[r2SCAN] Mg14GaSn (Amm2, #38): interband contribution to ε_2 at 3 eV = 3.8, interband contribution to ε_2 at 5 eV = 0.76
[r²SCAN+rVV10] CrMoPd8 (P4/m, #83) (remark: not the ground state): net magnetic moment μ = 0.3 Bohr magnetons per atom
[r²SCAN with HSE06 band edges] SrSiO3 (P-1, #2), La substitutional on Sr (LaSr), 2i site at (0.24, 0.25, 1.0), under the growth conditions most favorable for the defect (remark: further charges may be stable): defect formation energy with E_F halfway between the VBM and CBM = -1.02 eV
[r2SCAN] Cs7Au4F (C2/m): formation energy from the elements = -0.7 eV per atom
[r2SCAN] ScMgZn (P6_3/mmc, #194): elastic modulus c11 = 120 GPa, elastic modulus c12 = 59.6 GPa, elastic modulus c13 = 17.5 GPa, elastic modulus c33 = 159 GPa, elastic modulus c44 = 33.8 GPa
[HSE06] Sr3Mg4Y (P4/mmm, #123): mean density of states in a window of roughly ±0.2 eV centred on E_F = 0.766 states/eV per atom, G_Hill = 16.78 GPa, polycrystalline Young's modulus (Hill) = 40.73 GPa, stiffness matrix element C11 = 38.67 GPa, stiffness matrix element C12 = 16.82 GPa, stiffness matrix element C13 = 17.33 GPa
[r2SCAN] PdAsS (P213): absorption cross section per unit volume of a small sphere in water from 400 to 700 nm = 14 μm²/μm³, absorption cross section per unit volume of a small sphere in water from 700 to 1350 nm = 7.2 μm²/μm³
[r2SCAN] SrMgGa2Al2 (P-3m1): average QTAIM atomic volume of Sr = 20.4 Å^3, average QTAIM atomic volume of Mg = 6.7 Å^3, average QTAIM atomic volume of Ga = 32.0 Å^3, average QTAIM atomic volume of Al = 19.2 Å^3
[MACE-MPA-0 (machine-learned potential)] TaNbNi2 (Imma, #74): formation energy from the elements = -0.2 eV per atom
[r2SCAN] Sc2SbS (R-3m): intensity reflection coefficient at 450 nm = 41 %, intensity reflection coefficient at 550 nm = 39 %, intensity reflection coefficient at 633 nm = 36 %, intensity reflection coefficient at 650 nm = 36 %
[r2SCAN] HfFe6Ge6 (P6/mmm): vib. free energy (50 K) = 35 meV/atom, vib. free energy (100 K) = 32 meV/atom, vib. free energy (200 K) = 17 meV/atom, vib. free energy (298 K) = -9 meV/atom, vib. free energy (600 K) = -132 meV/atom, vib. free energy (1000 K) = -353 meV/atom
[r2SCAN] Ti3PtC2 (P6_3/mmc, #194): average imaginary part of the interband relative permittivity (800–2500 nm) = 31